We ran DFT (r2SCAN) on the (310) surface of Cr4ZrN5 (space group I4/m) and found that its work function is 3.4 eV.
When a (100)-oriented surface of Sc<sub>2</sub>Pt<sub>2</sub>In (space group P4/mbm, #127) (Pt termination above Sc) is calculated with DFT (r2SCAN), the work function is 4.0 eV.
We ran DFT-PBEsol on a (100)-oriented surface of HfRu<sub>2</sub>Si<sub>2</sub> (space group I4/mmm, #139) (6.1 Å thick film) and found that its work function is 4.7 eV.
When a (11-20)-oriented surface of TbMo<sub>6</sub>S<sub>8</sub> (space group R-3, #148) (a half-occupied layer of S termination above a half-occupied layer of S and Mo) is calculated with DFT (r2SCAN), the work function is 5.2 eV.